DFT results

LuAu2 (I4/mmm) by vdW-DF2 → volume of the unit cell (Z = 2) 134.7 Å³
GeSiF8 (P-43m, cubic) by rev-vdW-DF2 → cell volume 164.4 Å³, number of formula units Z 1
Cd2AgMg (Fm-3m, cubic) by DFT (LDA) → unit cell volume 288.4 Å³, number of atoms in the cell 16, volume per atom 18.02 Å³
NbMoW2S4Se4 (P-6m2) by DFT (LDA) → unit-cell volume (12 atoms) 221.4 Å³
SnLiS2 (P-3m1, trigonal) by r²SCAN+rVV10 → cell volume (Z = 1) 77.64 Å³
VTiNbTaSe8 (P-1, triclinic) by PET-OMat-S (machine-learned potential) → volume of the conventional unit cell (Z = 1) 262.9 Å³
SiH3I (Cmc21, orthorhombic) by r²SCAN+rVV10 → conventional cell volume (20 atoms) 390.8 Å³, volume per atom 19.54 Å³
IrHfSi (Pnma, orthorhombic) by DFT-PBEsol → volume of the unit cell (12 atoms) 185.9 Å³